| crystal | symmetry | method | result |
|---|---|---|---|
| SrPb2(BO3)2 | P-3 | r²SCAN+rVV10 | calculated band gap of the monolayer 4.30 eV; calculated monolayer bandgap with SOC 4.20 eV |
| CrTe3 | P21/c | HSE06 | calculated band gap of the monolayer 1.24 eV |
| Ca<sub>2</sub>Ga<sub>2</sub>O<sub>2</sub>Se<sub>3</sub> | P-3m1, no. 164 | HSE06 | calculated band gap of the monolayer 0.86 eV |
| HgV<sub>2</sub>O<sub>2</sub>F<sub>8</sub> | P-1, no. 2 | HSE06 | calculated band gap of the monolayer 4.98 eV |
| UIClF | R3m, no. 160 | HSE06 | calculated band gap of the monolayer 2.78 eV |
| uranyl selenite (UO<sub>2</sub>(SeO<sub>3</sub>)) | P2<sub>1</sub>/m, no. 11 | r²SCAN+rVV10 | calculated band gap of the monolayer 2.55 eV; calculated minimum direct band gap of the monolayer 2.61 eV; calculated monolayer bandgap with SOC 2.14 eV |
| Hf(SeO4)2 | P-3m1 | HSE06 | calculated band gap of the monolayer 6.00 eV |